DFT results

DFT-r2SCAN gives AsN2S3Sc6 (No. 12) a lightness (L*) of 57, a CIE a* of -1, a CIELAB yellow-blue coordinate b* of 2 and a chroma C* of 3.